Computed values

CoFe8Zr3 (space group R3m) was studied in r²SCAN, where its DOS at EF equals 0.79 per eV per atom.
Within r²SCAN, Sn4AuPd3Sr2 (space group P-4m2) is found to have a DOS at EF of 0.43 per eV per atom.